First-principles data

- ZrNiSi (space group Pnma): SOGGA volume of the conventional unit cell (Z = 4) 174.0 Å³
- orthorhombic SrZn(CN2)2 (space group Ccce): HSEsol volume of the conventional unit cell (Z = 4) 399.4 Å³
- triclinic polonium monosulfide (PoS) (space group P1): r2SCAN+rVV10 volume of the conventional unit cell (6 atoms) 174.1 Å³, volume per atom 29.02 Å³
- Na2YCo3O8 (space group R-3m): r2SCAN volume of the conventional unit cell (hexagonal axes) 468.3 Å³, number of atoms in the cell 42
- In5PAs3Sb (space group R3m): r2SCAN volume of the conventional unit cell (hexagonal axes) 877.1 Å³, number of formula units Z 3
- trigonal SrZn2As2 (space group P-3m1): r2SCAN volume of the conventional unit cell (Z = 1) 111.8 Å³
- monoclinic Ca2NiFeO6 (space group C2/m): r2SCAN+U volume of the conventional unit cell (20 atoms) 208.4 Å³
- tetragonal Rb2CuNiF6 (space group P4/mbm): r2SCAN+U volume of the conventional unit cell (20 atoms) 274.8 Å³, volume per atom 13.74 Å³
- BaSrAl2Nb2O10 (space group C2): SevenNet-0 (machine-learned potential) volume of the conventional unit cell 455.0 Å³, number of formula units Z 2
- orthorhombic SrNiSi3 (space group Fmm2): HSE12s volume of the conventional unit cell (Z = 4) 336.4 Å³
- rhombohedral indium suboxide (In2O) (space group R-3m): rev-vdW-DF2 (remark: doubtful: it relaxed to a cell whose proportions differ from the given one's by over 8%) volume of the conventional unit cell (hexagonal axes) 365.9 Å³, number of atoms in the cell 18, volume per atom 20.33 Å³
- trigonal Ta2V2CN (space group P-3m1): HSE06 volume of the conventional unit cell 72.37 Å³, number of formula units Z 1
- ZrO2 (space group P42/nmc): LDA volume of the conventional unit cell 64.77 Å³, number of formula units Z 2
- C3Si5 (space group Cmm2): GFN1-xTB (tight binding) volume of the conventional unit cell 213.0 Å³, number of atoms in the cell 16
- orthorhombic KRb3BrCl3F4 (space group Amm2): SevenNet-l3i5 (machine-learned potential) volume of the conventional unit cell 636.5 Å³, number of formula units Z 2
- monoclinic Ga3AlP4 (space group Cm): SevenNet-0 (machine-learned potential) volume of the conventional unit cell 334.0 Å³, number of formula units Z 2
- Pd9Te4 (space group P21/c): r2SCAN volume of the conventional unit cell (Z = 4) 947.4 Å³
- tetragonal LiAgAl2Se4 (space group I-4): PET-MAD-S 1.6 (machine-learned potential) volume of the conventional unit cell 382.9 Å³, number of formula units Z 2
- monoclinic Tl2In3P3S3 (space group Pm): PBEsol volume of the conventional unit cell (Z = 1) 295.7 Å³, volume per atom 26.88 Å³
- tetragonal Ba2LaSc2O6 (space group I4/mmm): r2SCAN volume of the conventional unit cell (Z = 2) 351.6 Å³
- orthorhombic Co4NiAg3 (space group Cmmm): N12 volume of the conventional unit cell 207.8 Å³, number of formula units Z 2
- HfNb2WN4 (space group P-6m2): PBEsol volume of the conventional unit cell (8 atoms) 84.22 Å³, volume per atom 10.53 Å³
- hexagonal DyH3O3: PBE volume of the conventional unit cell (Z = 2) 125.5 Å³
- orthorhombic TaGa2 (space group Cmmm): optB86b-vdW volume of the conventional unit cell (Z = 4) 193.2 Å³, volume per atom 16.10 Å³